ordered Pb2SnSe0.5S0.5Te2 (space group #5); PBEsol (remark: doubtful: it relaxed to a cell whose proportions differ from the given one's by over 8%); cell volume V: 730.2 Å³; number of atoms in the cell: 24; volume per atom: 30.43 Å³
K2SiAsP (space group #46); vdW-DF3-opt1; cell volume V: 548.2 Å³; number of atoms in the cell: 20
LuOI (space group #166); HSE06; cell volume V (hexagonal axes): 435.4 Å³; number of formula units Z: 6
GeBiSbTe4 (space group C2/m); PBE; cell volume V: 878.2 Å³; number of atoms in the cell: 28; volume per atom: 31.37 Å³
nickel aluminum antimonide (NiAlSb) (space group #216); HSE06; cell volume V (Z = 4): 205.1 Å³; volume per atom: 17.09 Å³
beta-HgS (space group F-43m); rVV10; cell volume V (8 atoms): 219.2 Å³
cesium scandium cadmium fluoride (CsScCdF6) (space group #149); SevenNet-0 (machine-learned potential); cell volume V: 190.7 Å³; number of atoms in the cell: 9
Ca4As7P (space group Cm); r²SCAN; cell volume V (24 atoms): 545.8 Å³
titanium sulfide (TiS3) (space group #11); PET-OMat-S+D3(BJ) (machine-learned potential); cell volume V (Z = 2): 141.0 Å³
Li3Hg2Tl intermetallic (space group #123); r²SCAN; cell volume V (6 atoms): 112.5 Å³
W2BSi (space group #187); PET-MAD-S 1.6 (machine-learned potential); cell volume V (Z = 1): 52.09 Å³
gold scandium oxide (AuScO2) (space group #166); r²SCAN; cell volume V (hexagonal axes): 165.6 Å³; number of atoms in the cell: 12; volume per atom: 13.80 Å³